With TASK, we obtain for VRb2Br2I4 (No. 139) (remark: another spin order may be lower) a net moment of 1.00 μB/formula unit.
With GGA-PBE, we obtain for HfNiSi (Pnma) a net moment of 0.00 μB/formula unit.
Calculations on VMoSeTe3 (No. 156) with GGA-PBE (remark: another spin order may be lower) yield a net moment of 0.93 μB/formula unit.
With r2SCAN+U, we obtain for Ti2Ge2O5 (No. 51) a net moment of 0.00 μB/formula unit.